TiPtAu [#129] by N12 -> atomic volume 15.9 Å3/atom
SrGe₂O₅ [#2], mobile holes (h⁺) by r2SCAN + SOC -> 300 K Seebeck coefficient when doped to 1e+18 carriers per cubic centimeter 722 μV/K, 300 K Seebeck coefficient when doped to 1e+19 carriers per cubic centimeter 524 μV/K, 300 K Seebeck coefficient when doped to 1e+20 carriers per cubic centimeter 327 μV/K, 300 K Seebeck coefficient when doped to 1e+21 carriers per cubic centimeter 137 μV/K
Cmcm ZrSi₂ (001)/P6̄2m CaP (101̄0) interface by r2SCAN+rVV10 -> shortest film–substrate distance 2.40 Å, interface dipole Δ 1.93 eV
Pb2MgReO6 [Fm-3m] by r²SCAN -> bulk elastic modulus 146 GPa